At the r²SCAN level, calcium ferrite-type CaAl2O4 (Pnma) shows a unit cell volume (Z = 4) of 263.5 Å³.
At the GGA-PBE level, tetragonal yttrium tantalum silicide (YTa2Si2) (P4/mbm, no. 127) shows a unit cell volume of 365.8 Å³ and a number of atoms in the cell of 20.
At the r2SCAN+U+rVV10 level, monoclinic chromium molybdenum fluoride (CrMoF7) (C2, no. 5) shows a unit cell volume (36 atoms) of 442.1 Å³ and a volume per atom of 12.28 Å³.
According to r²SCAN, orthorhombic ScPd5Cu2 intermetallic (Pbam, no. 55) has a unit cell volume (16 atoms) of 233.3 Å³ and a volume per atom of 14.58 Å³.
According to PBE+D3(BJ), AsP2 (P21/m) has a unit cell volume of 104.6 Å³, a number of atoms in the cell of 6 and a volume per atom of 17.43 Å³.
At the r2SCAN+D4 level, α-Zr (P63/mmc) shows a unit cell volume of 46.80 Å³ and a number of atoms in the cell of 2.
At the r²SCAN level, WMnFeGa (F-43m) shows a unit cell volume of 197.7 Å³, a number of atoms in the cell of 16 and a volume per atom of 12.36 Å³.
According to GGA-PBE, trigonal tantalum tungsten nitride (TaWN) (P3m1, no. 156) has a unit cell volume (3 atoms) of 38.99 Å³.
At the r2SCAN+rVV10 level, orthorhombic K3NaPo2 (Ibam, no. 72) shows a unit cell volume of 963.8 Å³ and a number of formula units Z of 4.
At the PET-OMat-S (machine-learned potential) level, rhombohedral Fe2SbBr (R-3m, no. 166) shows a unit cell volume (hexagonal axes, 12 atoms) of 244.1 Å³.
According to GGA-PBE, rhombohedral titanium zinc boride (Ti3Zn2B5) (R-3m, no. 166) has a unit cell volume (hexagonal axes) of 631.8 Å³, a number of atoms in the cell of 60 and a volume per atom of 10.53 Å³.
At the HSE06 level, tetragonal magnesium niobium silicide (MgNb2Si2) (P4/mbm, no. 127) shows a unit cell volume of 158.9 Å³, a number of atoms in the cell of 10 and a volume per atom of 15.89 Å³.
According to r²SCAN, orthorhombic barium lead sulfide (BaPbS3) (Pnma, no. 62) has a unit cell volume (Z = 4) of 521.2 Å³ and a volume per atom of 26.06 Å³.
According to r²SCAN, monoclinic FeCo4Al intermetallic (C2/m, no. 12) has a unit cell volume of 137.0 Å³ and a number of formula units Z of 2.
According to PET-MAD-S 1.6 (machine-learned potential), PtPdSi (F-43m) has a unit cell volume (12 atoms) of 183.7 Å³.
At the MACE-MPA-0 (machine-learned potential) level, tetragonal Ca2PtAu intermetallic (P4/mmm, no. 123) shows a unit cell volume of 90.54 Å³ and a number of atoms in the cell of 4.
According to PET-OMAD-S (machine-learned potential), hexagonal Y3IrPd2Al3 intermetallic (P-62m, no. 189) has a unit cell volume (9 atoms) of 172.7 Å³.
At the r²SCAN level, rhombohedral magnesium nickel antimonide (Mg4Ni5Sb4) (R3m, no. 160) shows a unit cell volume (hexagonal axes) of 665.7 Å³, a number of atoms in the cell of 39 and a volume per atom of 17.07 Å³.
According to B3LYP, TiOBr (Pmmn) (remark: it relaxed far from the starting structure) has a unit cell volume (Z = 2) of 177.4 Å³ and a volume per atom of 29.56 Å³.
According to PBE+U, monoclinic lutetium nickel vanadium oxide (Lu2NiVO6) (P21/c, no. 14) has a unit cell volume of 218.6 Å³ and a number of formula units Z of 2.
According to r²SCAN, Sb (I41/amd) has a unit cell volume of 116.5 Å³, a number of atoms in the cell of 4 and a volume per atom of 29.11 Å³.
At the r²SCAN level, cubic HfFe4Sn intermetallic (F-43m, no. 216) shows a unit cell volume (Z = 4) of 352.8 Å³.
At the MACE-MPA-0 (machine-learned potential) level, tetragonal indium lead oxide (InPbO2) (P4/mmm, no. 123) shows a unit cell volume (Z = 1) of 67.98 Å³.
According to SevenNet-0 (machine-learned potential), thortveitite-type scandium digermanate (C2/m, no. 12) has a unit cell volume of 283.3 Å³ and a number of formula units Z of 2.
At the PBE+D3(BJ) level, monoclinic zirconium molybdenum selenide (ZrMoSe4) (Cm, no. 8) shows a unit cell volume (Z = 2) of 257.1 Å³ and a volume per atom of 21.42 Å³.
According to r2SCAN+rVV10, tetragonal Cs2SeBr2F4 (I4/mmm, no. 139) has a unit cell volume of 432.2 Å³, a number of formula units Z of 2 and a volume per atom of 24.01 Å³.
At the r²SCAN level, orthorhombic gadolinium ruthenium iridium boride (Gd2Ru2Ir3B4) (Fmmm, no. 69) shows a unit cell volume (Z = 4) of 609.4 Å³.
According to GGA-PBE, monoclinic hafnium zirconium oxide (HfZr3O8) (C2/m, no. 12) has a unit cell volume of 312.2 Å³ and a number of formula units Z of 2.
According to r²SCAN, cubic Sr3Au4Al4 intermetallic (I-43m, no. 217) has a unit cell volume of 515.7 Å³, a number of atoms in the cell of 22 and a volume per atom of 23.44 Å³.
At the r2SCAN+rVV10 level, orthorhombic thallium copper zirconium selenide (TlCuZrSe3) (Cmcm, no. 63) shows a unit cell volume of 562.6 Å³ and a number of atoms in the cell of 24.
According to PET-MAD-S 1.6 (machine-learned potential), triclinic ordered AgIn0.5Al0.5STe0.5Se0.5 (P1, no. 1) has a unit cell volume of 619.2 Å³ and a number of atoms in the cell of 24.
According to HISS, monoclinic Ag2Au2Sn intermetallic (Cm, no. 8) has a unit cell volume of 185.8 Å³ and a number of formula units Z of 2.